{"formula": "Cu₂Zn₄AlSi", "sg": "P6̄m2", "xc": "GGA-PBEsol", "DOS within ~0.2 eV of E_F [states/eV per atom]": 0.291}
{"formula": "Hf₂Ta₂C₃", "sg": "P1̄", "case": "neutral Hf self-interstitial (Hfᵢ), 35-atom cell", "xc": "r2SCAN+SOC", "DOS within ~0.4 eV of E_F [states/eV per atom]": 0.298}
{"formula": "Na₂PuSbS₄", "sg": "P2/m", "xc": "r²SCAN", "calculated minimum direct energy gap [eV]": 1.04, "calculated SOC-corrected band gap [eV]": 0.64}
{"formula": "InAsSe", "sg": "Pnma", "xc": "HSE06 + spin-orbit coupling", "intrinsic conductivity per unit relaxation time (σ/τ) at T = 600 K [×10¹⁸ per Ω m s]": 6e-05, "intrinsic conductivity per unit relaxation time (σ/τ) at T = 900 K [×10¹⁸ per Ω m s]": 0.0058}
{"formula": "V₄Rh₃Pt₂", "sg": "C2/m", "xc": "r²SCAN", "B_0 [GPa]": 225}
{"formula": "Ni₅GeSe₂", "sg": "I4/mmm", "xc": "r2SCAN+rVV10", "largest spin magnetic moment in an atom-centered sphere [μ_B]": 0.27}
{"formula": "TiMnCoGa", "sg": "F4̄3m", "xc": "r²SCAN", "B_0 [GPa]": 131}
{"formula": "Cd₂P₂O₇", "sg": "P1̄", "xc": "HSE", "ε_inf": 2.96, "optical refractive index": 1.72, "Δn": 0.024, "sub-bandgap reflectance": 0.070, "optical polarizability [Å³ per formula unit]": 12.6}
{"formula": "MnHCl₃", "sg": "P1̄", "xc": "r2SCAN+U+rVV10", "V/N [Å3/atom]": 20.7}
{"formula": "C₈H₇CoN₃OS₂", "sg": "P1̄", "xc": "r2SCAN+rVV10", "stiffness matrix element C11 [GPa]": 34.1, "stiffness matrix element C12 [GPa]": 16.3, "stiffness matrix element C13 [GPa]": 12.4, "stiffness matrix element C22 [GPa]": 46.9, "stiffness matrix element C23 [GPa]": 7.6, "stiffness matrix element C33 [GPa]": 22.5}
{"formula": "CdAl₄As₄Se", "sg": "R3m", "xc": "r²SCAN", "calculated bandgap energy [eV]": 1.94}
{"formula": "Ba₂Rh₅As₄", "sg": "Fmmm", "xc": "r²SCAN", "ρλ along the worst axis [×10⁻¹⁶ Ω m²]": 39.4}